Computed values

When NbKB₂O₆ in Pmn2₁ is calculated with DFT-HSE06, the ΔEf is -2.60 eV/atom.